orthorhombic ScTe3 (#63) / r2SCAN+rVV10 / width of the spectral range with hyperbolic behavior 1.34 eV / chroma C* 2 / CIELAB lightness 76 / CIELAB red–green component 1 / b* 1 / lowest plasma energy Ep over electric-field directions 0.63 eV
rhombohedral MnCo2Ga4 (#166) / r2SCAN / width of the spectral range with hyperbolic behavior 0.00 eV / chroma C* 6 / CIELAB lightness 73.6 / CIELAB red–green component 5 / b* 5 / lowest plasma energy Ep over electric-field directions 1.28 eV
rhombohedral Y2W2O7 (#160) / r2SCAN / width of the spectral range with hyperbolic behavior 0.00 eV / chroma C* 2 / CIELAB lightness 44 / CIELAB red–green component 1 / b* 1.9 / lowest plasma energy Ep over electric-field directions 0.15 eV
trigonal Pd25Ge9 (#147) / r2SCAN+rVV10 / width of the spectral range with hyperbolic behavior 0.00 eV / chroma C* 5 / CIELAB lightness 81 / CIELAB red–green component 0.00 / b* 5 / lowest plasma energy Ep over electric-field directions 2.61 eV
trigonal K2HfTe2Br (#164) / r2SCAN+rVV10 / width of the spectral range with hyperbolic behavior 0.72 eV / chroma C* 9 / CIELAB lightness 52 / CIELAB red–green component 3 / b* 9 / lowest plasma energy Ep over electric-field directions 0.16 eV
PrSbTe (P4/nmm) / r2SCAN / width of the spectral range with hyperbolic behavior 0.45 eV / chroma C* 14 / CIELAB lightness 61 / CIELAB red–green component 5 / b* -13 / lowest plasma energy Ep over electric-field directions 0.98 eV